| compound | space group | theory | max. phonon frequency [cm⁻¹] | maximum ω$_{LO}$(Γ) [cm⁻¹] |
|---|---|---|---|---|
| Sr2FeO3F | P4/nmm | r²SCAN+U | 710 | 663 |